Simulation summary

Formula  Space group  System  Theory  Result
Pt3NaB2  P6/mmm, #191  -  r2SCAN meta-GGA  integrated solar absorptance A_sol of an optically flat surface 41 %; plasmonic figure of merit −ε′/ε″ at 633 nm 0.14; optical reflectance for 633 nm light 56 %; daylight transmittance at a film thickness of 10 nm 28 %; ΔR between polarizations at 633 nm 19 points
Al3MgGe  P4/nmm, #129  -  r2SCAN meta-GGA  integrated solar absorptance A_sol of an optically flat surface 26 %; plasmonic figure of merit −ε′/ε″ at 250 nm 2.78; optical reflectance for 250 nm light 82 %; daylight transmittance at a film thickness of 10 nm 6 %
Mg2HgGa  Fm-3m  -  r2SCAN meta-GGA  integrated solar absorptance A_sol of an optically flat surface 11 %; plasmonic figure of merit −ε′/ε″ at 250 nm 3.09; optical reflectance for 250 nm light 81 %; daylight transmittance at a film thickness of 10 nm 42 %
Ir3O6(O2)  P2/m  -  r2SCAN meta-GGA  integrated solar absorptance A_sol of an optically flat surface 58 %; plasmonic figure of merit −ε′/ε″ at 633 nm 0.37; optical reflectance for 633 nm light 45 %; daylight transmittance at a film thickness of 10 nm 67 %
SrTl3  Pm-3m  -  r2SCAN meta-GGA  integrated solar absorptance A_sol of an optically flat surface 15 %; plasmonic figure of merit −ε′/ε″ at 532 nm 2.67; optical reflectance for 532 nm light 84 %; daylight transmittance at a film thickness of 10 nm 39 %; ΔR between polarizations at 532 nm 0 points; E_p,mid/E_p,max of the three principal plasma energies 1
Ru2BaSb2  I4/mmm, #139  -  r2SCAN meta-GGA  integrated solar absorptance A_sol of an optically flat surface 53 %; plasmonic figure of merit −ε′/ε″ at 633 nm 0.00; optical reflectance for 633 nm light 47 %; daylight transmittance at a film thickness of 10 nm 30 %; ΔR between polarizations at 633 nm 6 points; imaginary part of the interband dielectric function averaged over 800–2500 nm 17.5
SnAlLi2  P4/mmm, #123  -  r2SCAN meta-GGA  integrated solar absorptance A_sol of an optically flat surface 26 %; plasmonic figure of merit −ε′/ε″ at 350 nm 0.33; optical reflectance for 350 nm light 53 %; daylight transmittance at a film thickness of 10 nm 26 %; ΔR between polarizations at 350 nm 29 points; E_p,mid/E_p,max of the three principal plasma energies 1
Be13Zr  Fm-3c, #226  -  r2SCAN meta-GGA  integrated solar absorptance A_sol of an optically flat surface 46 %; plasmonic figure of merit −ε′/ε″ at 555 nm 0.00; optical reflectance for 555 nm light 48 %; daylight transmittance at a film thickness of 10 nm 24 %; ΔR between polarizations at 555 nm 0 points; E_p,mid/E_p,max of the three principal plasma energies 1
AgSn6As2P  R-3m  -  r2SCAN meta-GGA  integrated solar absorptance A_sol of an optically flat surface 20 %; plasmonic figure of merit −ε′/ε″ at 633 nm 1.08; optical reflectance for 633 nm light 79 %; daylight transmittance at a film thickness of 10 nm 14 %; ΔR between polarizations at 633 nm 2 points; imaginary part of the interband dielectric function averaged over 800–2500 nm 68.4
Al4AuRh  I41/amd, #141  -  r2SCAN meta-GGA  integrated solar absorptance A_sol of an optically flat surface 22 %; plasmonic figure of merit −ε′/ε″ at 633 nm 2.96; optical reflectance for 633 nm light 85 %; daylight transmittance at a film thickness of 10 nm 56 %
YAl2  P63/mmc  -  r2SCAN meta-GGA  integrated solar absorptance A_sol of an optically flat surface 41 %; plasmonic figure of merit −ε′/ε″ at 633 nm 0.00; optical reflectance for 633 nm light 56 %; daylight transmittance at a film thickness of 10 nm 18 %; ΔR between polarizations at 633 nm 7 points; imaginary part of the interband dielectric function averaged over 800–2500 nm 35.8
TaNCl  P21/m, #11  wavelength: 633, thickness: 10  r2SCAN meta-GGA  integrated solar absorptance A_sol of an optically flat surface 70 %; daylight transmittance at a film thickness of 10 nm 56 %; spectral bandwidth of optical hyperbolicity 0.65 eV; ΔR between polarizations at 633 nm 30 points